First-principles data

At the r²SCAN with spin–orbit coupling level, electrons in orthorhombic HfO$_2$ (hafnium oxide) (Pbca) shows a highest power factor over relaxation time (300 K) of 5.1 ×10¹⁰ W/(m K² s) and a highest power factor over relaxation time (600 K) of 14 ×10¹⁰ W/(m K² s).

At the r²SCAN with spin–orbit coupling level, holes in LaSeF (P63/mmc) shows a highest power factor over relaxation time (300 K) of 6.4 ×10¹⁰ W/(m K² s), a highest power factor over relaxation time (600 K) of 17 ×10¹⁰ W/(m K² s) and a highest power factor over relaxation time (900 K) of 31 ×10¹⁰ W/(m K² s).

According to r²SCAN with spin–orbit coupling, electrons in monoclinic AsBi$_3$S$_6$ (P2$_1$/m) (remark: The undoped crystal's own electrons and holes change the coefficient by 10 μV/K or more up to 10¹⁸ per cm³ at 600 K and up to 10¹⁹ at 900 K, and the second set's often at heavier doping and lower temperature too. Those values hang on the gap, and on giving electrons and holes the same relaxation time. r2SCAN usually makes a gap too narrow. HSE06 gives these bands a gap of 0.95 eV) has a highest power factor over relaxation time (300 K) of 5.1 ×10¹⁰ W/(m K² s), a highest power factor over relaxation time (600 K) of 11 ×10¹⁰ W/(m K² s) and a highest power factor over relaxation time (900 K) of 13 ×10¹⁰ W/(m K² s).

According to r²SCAN with spin–orbit coupling, holes in triclinic HfTiO$_4$ (hafnium titanate) (P$\bar{1}$) has a highest power factor over relaxation time (300 K) of 16 ×10¹⁰ W/(m K² s), a highest power factor over relaxation time (600 K) of 39 ×10¹⁰ W/(m K² s) and a highest power factor over relaxation time (900 K) of 50 ×10¹⁰ W/(m K² s).

At the HSE06 with spin–orbit coupling level, holes in monoclinic AgSCN (silver thiocyanate) (C2/c) shows a highest power factor over relaxation time (300 K) of 7.3 ×10¹⁰ W/(m K² s), a highest power factor over relaxation time (600 K) of 17 ×10¹⁰ W/(m K² s) and a highest power factor over relaxation time (900 K) of 25 ×10¹⁰ W/(m K² s).

At the HSE06 with spin–orbit coupling level, electrons in tetragonal CdCu$_2$S$_4$Si (I$\bar{4}$2m) shows a highest power factor over relaxation time (with a coefficient of at least 100 microvolt per K, 900 K) of 9.6 ×10¹⁰ W/(m K² s).

At the HSE06 with spin–orbit coupling level, electrons in monoclinic AgCdGaTe$_3$ (Cm) shows a highest power factor over relaxation time (with a coefficient of at least 100 microvolt per K, 300 K) of 1.2 ×10¹⁰ W/(m K² s) and a highest power factor over relaxation time (with a coefficient of at least 100 microvolt per K, 600 K) of 17 ×10¹⁰ W/(m K² s).

At the r²SCAN with spin–orbit coupling level, electrons in monoclinic CaO$_{10}$S$_3$ (P2$_1$/c) shows a highest power factor over relaxation time (300 K) of 3.2 ×10¹⁰ W/(m K² s), a highest power factor over relaxation time (600 K) of 5.0 ×10¹⁰ W/(m K² s) and a highest power factor over relaxation time (900 K) of 5.0 ×10¹⁰ W/(m K² s).

At the r²SCAN with spin–orbit coupling level, electrons in monoclinic Cu$_2$Nd$_4$O$_7$ (C2/m) shows a highest power factor over relaxation time (300 K) of 5.4 ×10¹⁰ W/(m K² s), a highest power factor over relaxation time (600 K) of 14 ×10¹⁰ W/(m K² s) and a highest power factor over relaxation time (900 K) of 25 ×10¹⁰ W/(m K² s).

According to r²SCAN with spin–orbit coupling, electrons in half-Heusler yttrium platinum antimonide (remark: The undoped crystal's own electrons and holes change the coefficient by 10 μV/K or more up to 10¹⁸ per cm³ at 600 K and up to 10¹⁹ at 900 K, and the second set's often at heavier doping and lower temperature too. Those values, of which some even have their sign reversed, hang on the gap, and on giving electrons and holes the same relaxation time. HSE06 gives these bands a gap of 0.58 eV) has a highest power factor over relaxation time (with a coefficient of at least 100 microvolt per K, 300 K) of 22 ×10¹⁰ W/(m K² s).

According to HSE06 with spin–orbit coupling, electrons in tetradymite (Bi2Te2S) (R-3m) has a highest power factor over relaxation time (300 K) of 2.2 ×10¹⁰ W/(m K² s) and a highest power factor over relaxation time (600 K) of 6.8 ×10¹⁰ W/(m K² s).

At the HSE06 with spin–orbit coupling level, electrons in monoclinic Ba$_3$O$_{20}$Si$_4$TeZn$_6$ (C2/m) shows a highest power factor over relaxation time (300 K) of 2.7 ×10¹⁰ W/(m K² s), a highest power factor over relaxation time (600 K) of 7.3 ×10¹⁰ W/(m K² s) and a highest power factor over relaxation time (900 K) of 12 ×10¹⁰ W/(m K² s).